* Sc2Ni2Ge (C2/c): r²SCAN total spin moment 0.00 μB per formula unit
* CsClF2 (P63/mmc): HSE net moment per formula unit 0.00 μB
* Mg2TaN3 (C2/m): r²SCAN net moment per formula unit 0.00 μB
* CsGdSe4 (P4/nbm): r2SCAN+rVV10 total spin moment 0.00 μB per formula unit
* ScBe2Si2 (I4/mmm): r²SCAN magnetic moment 0.00 μB per formula unit
* ZrCl4 (P21/c): r2SCAN+rVV10 total magnetic moment per formula unit 0.00 μB
* Mg(BF4)F (C2/c): r2SCAN+rVV10 magnetic moment 0.00 μB per formula unit
* HgWSe2 (P-6m2): r2SCAN+rVV10 total magnetic moment 0.00 μB/formula unit